Calculated properties

amorphous SiAlBOxNy (Si:Al:B = 66:17:17, O:N = 46:54) by r²SCAN+rVV10 (remark: a learned potential made the glass) => mean Born charge (Al) 2.74 e, mean Born charge (B) 2.03 e, mean Born charge (N) -2.20 e, mean Born charge (O) -1.89 e, mean Born charge (Si) 3.24 e
amorphous Ga25Ge14Se61 by r²SCAN+rVV10 (remark: a learned potential made the glass) => mean Born charge (Ga) 2.48 e, mean Born charge (Ge) 2.49 e, mean Born charge (Se) -1.59 e
amorphous Ge₀.₄₂P₀.₀₈Te₀.₁₉Se₀.₃₁ by r²SCAN+rVV10 (remark: a learned potential made the glass) => mean Born charge (Ge) 2.20 e, mean Born charge (P) -0.89 e, mean Born charge (Se) -1.96 e, mean Born charge (Te) -1.38 e
amorphous Si₀.₅₈Al₀.₃₃B₀.₀₉O₁.₇₉ by r²SCAN+rVV10 (remark: a learned potential made the glass) => mean Born charge (Al) 2.68 e, mean Born charge (B) 2.19 e, mean Born charge (O) -1.64 e, mean Born charge (Si) 3.21 e
amorphous Si₀.₄₄Ca₀.₄Al₀.₁₆O₁.₅₂ by r²SCAN+rVV10 (remark: a learned potential made the glass) => mean Born charge (Al) 2.60 e, mean Born charge (Ca) 2.36 e, mean Born charge (O) -1.76 e, mean Born charge (Si) 3.00 e
amorphous HfAlOxNy (Hf:Al = 52:48, O:N = 50:50) by r²SCAN+rVV10 (remark: a learned potential made the glass) => mean Born charge (Al) 2.83 e, mean Born charge (Hf) 4.67 e, mean Born charge (N) -2.91 e, mean Born charge (O) -2.43 e
amorphous Hf₀.₄₈Sr₀.₂₂La₀.₂Ba₀.₁O₁.₅₈ by r²SCAN+rVV10 (remark: a learned potential made the glass) => mean Born charge (Ba) 2.78 e, mean Born charge (Hf) 4.57 e, mean Born charge (La) 4.07 e, mean Born charge (O) -2.43 e, mean Born charge (Sr) 2.52 e
amorphous Ge27Se50Te23 by r²SCAN+rVV10 (remark: a learned potential made the glass) => mean Born charge (Ge) 2.35 e, mean Born charge (Se) -1.24 e, mean Born charge (Te) -0.04 e
amorphous Sn₀.₇₅W₀.₁₃In₀.₁₂O₂.₀₇ by r²SCAN+rVV10 (remark: a learned potential made the glass) => mean Born charge (In) 3.49 e, mean Born charge (O) -2.11 e, mean Born charge (Sn) 4.23 e, mean Born charge (W) 5.90 e
amorphous Hf₀.₅₉Ti₀.₂₉Y₀.₁₂O₁.₉₄ by r²SCAN+rVV10 (remark: a learned potential made the glass) => mean Born charge (Hf) 5.08 e, mean Born charge (O) -2.52 e, mean Born charge (Ti) 4.73 e, mean Born charge (Y) 4.08 e
amorphous Ta₀.₇₅Ti₀.₁₅Ba₀.₁O₂.₂₇₅ by r²SCAN+rVV10 (remark: a learned potential made the glass) => mean Born charge (Ba) 2.92 e, mean Born charge (O) -2.51 e, mean Born charge (Ta) 6.21 e, mean Born charge (Ti) 5.07 e
amorphous In₀.₁₂Si₀.₃₅Te₀.₅₃ by r²SCAN+rVV10 (remark: a learned potential made the glass) => mean Born charge (In) 2.48 e, mean Born charge (Si) 1.15 e, mean Born charge (Te) -1.31 e
amorphous Ga₀.₂Ge₀.₃₄Te₀.₃Se₀.₁₆ by r²SCAN+rVV10 (remark: a learned potential made the glass) => mean Born charge (Ga) 2.35 e, mean Born charge (Ge) 1.23 e, mean Born charge (Se) -2.28 e, mean Born charge (Te) -1.74 e
amorphous Si69Mg23B8 oxynitride with 5% N by r²SCAN+rVV10 (remark: a learned potential made the glass) => mean Born charge (B) 2.19 e, mean Born charge (Mg) 2.01 e, mean Born charge (N) -1.94 e, mean Born charge (O) -1.66 e, mean Born charge (Si) 3.18 e
amorphous As30Ge24S26Se20 by r²SCAN+rVV10 (remark: a learned potential made the glass) => mean Born charge (As) 0.43 e, mean Born charge (Ge) 2.32 e, mean Born charge (S) -1.60 e, mean Born charge (Se) -1.28 e
amorphous Nb35Si7Te58 oxide by r²SCAN+rVV10 (remark: a learned potential made the glass) => mean Born charge (Nb) 6.33 e, mean Born charge (O) -2.30 e, mean Born charge (Si) 3.98 e, mean Born charge (Te) 4.33 e
amorphous Hf53W28Ge12Ti7 oxide by r²SCAN+rVV10 (remark: a learned potential made the glass; the cells have voids) => mean Born charge (Ge) 3.76 e, mean Born charge (Hf) 5.06 e, mean Born charge (O) -2.20 e, mean Born charge (Ti) 4.51 e, mean Born charge (W) 5.62 e
amorphous Zn₀.₆₇Sn₀.₃₃O₁.₃₃ by r²SCAN+rVV10 (remark: a learned potential made the glass) => mean Born charge (O) -2.07 e, mean Born charge (Sn) 3.96 e, mean Born charge (Zn) 2.16 e
amorphous HfLaOxNy (Hf:La = 74:26, O:N = 59:41) by r²SCAN+rVV10 (remark: a learned potential made the glass) => mean Born charge (Hf) 4.67 e, mean Born charge (La) 4.34 e, mean Born charge (N) -3.27 e, mean Born charge (O) -2.73 e
amorphous Ge₀.₂₅Sb₀.₁₆Se₀.₅₉ by r²SCAN+rVV10 (remark: a learned potential made the glass) => mean Born charge (Ge) 2.37 e, mean Born charge (Sb) 2.53 e, mean Born charge (Se) -1.70 e
amorphous Sn₀.₅₄Zn₀.₃₁Zr₀.₀₈In₀.₀₇O₁.₆₅₅ by r²SCAN+rVV10 (remark: a learned potential made the glass) => mean Born charge (In) 3.33 e, mean Born charge (O) -2.13 e, mean Born charge (Sn) 4.05 e, mean Born charge (Zn) 2.23 e, mean Born charge (Zr) 5.06 e
amorphous Si₀.₇₇Zn₀.₂₃O₁.₇₇ by r²SCAN+rVV10 (remark: a learned potential made the glass; the cells have voids) => mean Born charge (O) -1.64 e, mean Born charge (Si) 3.20 e, mean Born charge (Zn) 1.91 e
amorphous Ge₀.₂₆Te₀.₄₉S₀.₂₅ by r²SCAN+rVV10 (remark: a learned potential made the glass) => mean Born charge (Ge) 2.45 e, mean Born charge (S) -1.88 e, mean Born charge (Te) -0.33 e
amorphous Zr₀.₈₄Y₀.₁₆O₁.₉₂ by r²SCAN+rVV10 (remark: a learned potential made the glass) => mean Born charge (O) -2.56 e, mean Born charge (Y) 3.98 e, mean Born charge (Zr) 5.10 e
amorphous SiMgOxNy (Si:Mg = 68:32, O:N = 60:40) by r²SCAN+rVV10 (remark: a learned potential made the glass) => mean Born charge (Mg) 2.08 e, mean Born charge (N) -2.19 e, mean Born charge (O) -1.86 e, mean Born charge (Si) 3.13 e
amorphous As35Sb12Te53 by r²SCAN+rVV10 (remark: a learned potential made the glass) => mean Born charge (As) 0.53 e, mean Born charge (Sb) 3.04 e, mean Born charge (Te) -1.03 e
amorphous Zn75Hf25 oxide by r²SCAN+rVV10 (remark: a learned potential made the glass) => mean Born charge (Hf) 4.80 e, mean Born charge (O) -2.24 e, mean Born charge (Zn) 2.13 e
amorphous Sn₀.₆₅In₀.₂₄Zn₀.₁₁O₁.₇₇ by r²SCAN+rVV10 (remark: a learned potential made the glass) => mean Born charge (In) 3.36 e, mean Born charge (O) -2.09 e, mean Born charge (Sn) 4.08 e, mean Born charge (Zn) 2.22 e
amorphous Hf₀.₄₈Sc₀.₂₃Al₀.₁₉La₀.₁O₁.₇₄ by r²SCAN+rVV10 (remark: a learned potential made the glass) => mean Born charge (Al) 2.97 e, mean Born charge (Hf) 4.79 e, mean Born charge (La) 4.22 e, mean Born charge (O) -2.39 e, mean Born charge (Sc) 3.74 e
amorphous Hf₀.₅₂Si₀.₃₂La₀.₁₆O₁.₉₂ by r²SCAN+rVV10 (remark: a learned potential made the glass) => mean Born charge (Hf) 4.73 e, mean Born charge (La) 4.17 e, mean Born charge (O) -2.21 e, mean Born charge (Si) 3.43 e
amorphous Si90Ba10 oxide by r²SCAN+rVV10 (remark: a learned potential made the glass) => mean Born charge (Ba) 2.56 e, mean Born charge (O) -1.65 e, mean Born charge (Si) 3.19 e
amorphous Si–Te–S (25 at.% Si, 50 at.% Te and 25 at.% S) by r²SCAN+rVV10 (remark: a learned potential made the glass) => mean Born charge (S) -1.55 e, mean Born charge (Si) 2.29 e, mean Born charge (Te) -0.37 e